{"compound": "Hg3Se2Br2", "space_group": "C2/m", "method": "r²SCAN+rVV10", "volume of the unit cell [Å³]": 1617, "number of formula units Z": 8, "volume per atom [Å³]": 28.88}
{"compound": "LiCaTiH6", "space_group": "F-43m", "method": "PET-OMat-S (machine-learned potential)", "cell volume V (36 atoms) [Å³]": 419.3, "volume per atom [Å³]": 11.65}
{"compound": "ZrPtSi2", "space_group": "Pmc2_1", "method": "PET-MAD-S 1.6 (machine-learned potential)", "volume of the conventional unit cell [Å³]": 132.3, "number of atoms in the cell": 8}
{"compound": "AgGeF6", "space_group": "P-1", "method": "WC", "unit-cell volume [Å³]": 100.5, "number of atoms in the cell": 8}
{"compound": "lanthanum yttrium oxide", "space_group": "P-6m2", "method": "HSE06 hybrid DFT", "unit cell volume (5 atoms) [Å³]": 102.3}
{"compound": "half-Heusler LuPtBi", "space_group": "F-43m", "method": "revPBE", "unit cell volume [Å³]": 303.6, "number of atoms in the cell": 12, "volume per atom [Å³]": 25.30}
{"compound": "HgB2O3F2", "space_group": "C2", "method": "r²SCAN+rVV10", "unit cell volume [Å³]": 149.8, "number of atoms in the cell": 16}
{"compound": "ordered Si0.125Ge0.875", "space_group": "P-43m", "method": "MACE-MPA-0 (machine-learned potential)", "conventional cell volume [Å³]": 183.1, "number of atoms in the cell": 8}
{"compound": "B2Al5As4Bi3", "space_group": "R3m", "method": "DFT (PBEsol)", "unit cell volume (hexagonal axes, Z = 3) [Å³]": 990.2}
{"compound": "TiPt3", "space_group": "Pmmn", "method": "r2SCAN meta-GGA", "cell volume (Z = 2) [Å³]": 121.2}
{"compound": "Sc5InN6", "space_group": "C2/m", "method": "PET-MAD-S 1.6+D3(BJ) (machine-learned potential)", "volume of the unit cell [Å³]": 272.7, "number of atoms in the cell": 24}
{"compound": "K5HfO3N", "space_group": "Pbca", "method": "r2SCAN meta-GGA", "cell volume (Z = 8) [Å³]": 1696, "volume per atom [Å³]": 21.20}
{"compound": "BaInF5", "space_group": "P2_1/c", "method": "r2SCAN meta-GGA", "unit cell volume [Å³]": 908.9, "number of formula units Z": 8, "volume per atom [Å³]": 16.23}
{"compound": "ordered Ga0.5Al0.5Ni", "space_group": "Fm-3m", "method": "r2SCAN meta-GGA", "unit cell volume [Å³]": 188.9, "number of atoms in the cell": 16, "volume per atom [Å³]": 11.81}
{"compound": "Ti2TcSn", "space_group": "P4/mmm", "method": "r2SCAN meta-GGA", "volume of the conventional unit cell [Å³]": 66.76, "number of formula units Z": 1, "volume per atom [Å³]": 16.69}
{"compound": "ScYN2", "space_group": "R3m", "method": "DFT (PBEsol)", "volume of the conventional unit cell (hexagonal axes, Z = 3) [Å³]": 191.8}
{"compound": "BaTiO3", "space_group": "Amm2", "method": "PET-OMAD-S (machine-learned potential)", "unit cell volume (Z = 2) [Å³]": 127.7, "volume per atom [Å³]": 12.77}
{"compound": "ordered GaP0.25Sb0.75", "space_group": "R3m", "method": "HSE06 hybrid DFT", "unit cell volume (hexagonal axes) [Å³]": 641.5, "number of atoms in the cell": 24}
{"compound": "Mg4CdZnO6", "space_group": "Pm", "method": "DFT (PBEsol)", "volume of the unit cell (12 atoms) [Å³]": 183.8}
{"compound": "Ba2EuInP3", "space_group": "Pnma", "method": "PBE+U", "unit-cell volume (Z = 4) [Å³]": 859.3, "volume per atom [Å³]": 30.69}
{"compound": "LaYGa2O6", "space_group": "P4/mmm", "method": "DFT (PBE)", "unit cell volume (10 atoms) [Å³]": 116.5}
{"compound": "Bi2Ta3S6", "space_group": "P63/mcm", "method": "r²SCAN+rVV10", "cell volume (22 atoms) [Å³]": 491.9}
{"compound": "Cd5S3Se2", "space_group": "R3m", "method": "DFT-LDA", "cell volume (hexagonal axes) [Å³]": 768.8, "number of formula units Z": 3, "volume per atom [Å³]": 25.63}
{"compound": "SnCd2F6", "space_group": "I4/mmm", "method": "DFT (PBE)", "unit-cell volume (18 atoms) [Å³]": 263.7, "volume per atom [Å³]": 14.65}